{"compound": "NaErO2", "space_group": "C2/c", "system": "Cr_Er defect, crystallographic site 4e, x/a = 0, y/b = 0.31, z/c = 0.25", "method": "DD-RSH-CAM", "remark": "4f levels left out", "(2+/+) thermodynamic transition level above the valence band edge [eV]": 0.68, "(2+/+) thermodynamic transition level below the conduction band edge [eV]": 6.87, "(+/0) thermodynamic transition level above the valence band edge [eV]": 1.75, "(+/0) thermodynamic transition level below the conduction band edge [eV]": 5.80, "(0/-) thermodynamic transition level above the valence band edge [eV]": 5.13, "(0/-) thermodynamic transition level below the conduction band edge [eV]": 2.42}
{"compound": "monoclinic HfO2", "system": "Al_Hf–Li_i", "method": "PBE0", "remark": "some electrons of Al_Hf–Li_i(-1) may be the host's own", "(0/-) thermodynamic transition level above the valence band edge [eV]": 6.07}
{"compound": "InAl2Sb3", "space_group": "Cc", "system": "V_Sb defect, 4a position with (x, y, z) = (0.13, 0.09, 0.39)", "method": "r2SCAN+rVV10 with HSE06 band edges", "(2-/3-) thermodynamic transition level above the valence band edge [eV]": 1.26, "(2-/3-) thermodynamic transition level below the conduction band edge [eV]": 0.35}
{"compound": "InGaZnO4 glass", "system": "W at the In position (WIn), avg. over sites", "method": "hybrid DFT (HSE06)", "remark": "this method failed its lab check; a learned potential made the glass; often metastable", "(2+/+) thermodynamic transition level above the valence band edge [eV]": 2.89, "(2+/+) thermodynamic transition level below the conduction band edge [eV]": -0.22, "(3+/+) thermodynamic transition level above the valence band edge [eV]": 2.70, "(3+/+) thermodynamic transition level below the conduction band edge [eV]": -0.03}